DFT results

- La3Y2Rh2 (space group C2/m): r2SCAN perceptual lightness L* 77, redness (a*) 1, yellowness (b*) 4, chroma in the CIE L*a*b* colour space 4